Simulation summary

| Crystal | Symmetry | Case | Theory | Remark | Result |
|---|---|---|---|---|---|
| cubic NbFe4Ru | F-43m | - | r²SCAN | - | interband ε2 (3 eV) 18; interband ε2 (5 eV) 9.8 |
| H9Si3N | P-1 | - | HSE06 | - | theoretical band gap 5.24 eV |
| hexagonal GdTa7O19 | P-6c2 | - | r²SCAN | - | share of the positive part of the expansion at 300 K that modes with a negative Grüneisen parameter cancel, by r2SCAN 2 %; mean linear thermal expansion at 300 K in the full quasi-harmonic approximation by r2SCAN 6.1 10⁻⁶/K |
| Ta (110)/baddeleyite-structured ZrO2 (−111) | - | - | r2SCAN+rVV10 | this method failed a lab check: a work of adhesion's change between two substrates | work of separation 2.12 J/m²; work of adhesion (at most twice the metal's surface energy) 2.12 J/m²; contact angle 105 degrees |
| Pb3In4O9 | R32 | on the lattice of Ba3In4O9 | r²SCAN | - | mean distance to the nearest neighbour 2.255 Å; mean distance from the Pb site to its first shell of neighbours 2.617 Å |
| orthorhombic NaTlSe | Pnma | - | r2SCAN+rVV10 | - | mean Bader basin volume (Na) 9.8 Å³; mean Bader basin volume (Tl) 33.4 Å³; mean Bader basin volume (Se) 40.3 Å³ |
| orthorhombic CaTi3O7 | Pnma | - | r²SCAN | - | vibrational free energy (50 K) 73 meV/atom; vibrational free energy (100 K) 72 meV/atom; vibrational free energy (200 K) 64 meV/atom; vibrational free energy (298 K) 49 meV/atom; vibrational free energy (600 K) -32 meV/atom; vibrational free energy (1000 K) -194 meV/atom |
| orthorhombic MgFe4P2 | Pnnm | (110) slab | r²SCAN | - | surface energy 1.62 J/m2 |
| AlxGa1−xSb (x = 0.125)/AlxGa1−xSb (x = 0.375) heterojunction, (001) orientation, at the in-plane lattice constant of GaSb | - | - | HSE06 + SOC | - | electron barrier from the first layer into the second 0.236 eV; hole barrier from the first layer into the second 0.106 eV; theoretical first layer's gap 0.716 eV; theoretical second layer's gap 1.058 eV |
| HfGe2 | Cmcm | -1% uniaxial strain along [001] | CHGNet 0.3.0 (machine-learned potential) | - | energy relative to the unstrained cell 0.415 meV/atom; uniaxial stress, positive in tension -0.886 GPa |
| CdZnTe2 | R3m | interstitial Cd, in the growth that favours it most | r2SCAN+rVV10 with HSE06 band edges | further charges may be stable | formation energy with Fermi level in mid gap 1.58 eV |
| orthorhombic Pd2As | Cmc21 | - | r²SCAN | - | interband ε2 (3 eV) 11; interband ε2 (5 eV) 6.7 |